Calculated properties

SrGeTeO6 in P312 / r2SCAN for the defects, against the other code's G0W0 band edges / p-type pinning energy E_pin(p) − E_VBM(G₀W₀): 2.61 eV